r2SCAN meta-GGA run on TaY on a-Al2O3 (remark: a learned potential made the glass) finished: work function of the parted electrode = 2.93 eV, unrelaxed work of separation = 3.20 J/m²
r2SCAN meta-GGA run on orthorhombic BaPtZn2 (Cmcm) finished: plasma frequency = 4.09 eV, rms Fermi velocity = 5.77 ×10⁵ m/s, resistivity times mean free path = 18.7 ×10⁻¹⁶ Ω m², lowest plasma frequency = 2.77 eV, highest plasma frequency = 4.75 eV, resistivity times mean free path along best axis = 13.5 ×10⁻¹⁶ Ω m²
r²SCAN+rVV10 shifted to the HSE06 gap run on tetragonal Ba(OH)Br·2H2O (P4/nmm) finished: onset of direct absorption at 1 per μm = 6.50 eV, calculated onset above band gap = 0.19 eV, onset of direct absorption at 10 per μm = 7.17 eV, direct absorption at 589 nm = 0.00 per μm, efficiency of an ideal solar cell 0.5 μm thick by direct absorption = 0.0 %
DFT (PBEsol) run on monoclinic Na2In3BrCl4 (C2/m) finished: formation energy = -1.16 eV/atom
r2SCAN meta-GGA run on Cs2NiFe(CN)6 (Fm-3m) finished: field gradient's asymmetry (N) = 0.00, quadrupole coupling size (N) = 2.62 MHz, highest NQR line (N) = 1.96 MHz
r2SCAN meta-GGA run on triclinic LaAg(SO4)2 (P-1) finished: bulk modulus = 75 GPa
PET-OMAD-S (machine-learned potential) run on monoclinic Pb4SSe2Te (P2/m) finished: formation energy = -0.47 eV/atom
r2SCAN meta-GGA run on monoclinic Pd6CuAs (C2/m), gold at the copper position, substitution level 1/4 finished: density of states within about 0.4 eV of the Fermi level = 0.725 states/eV per atom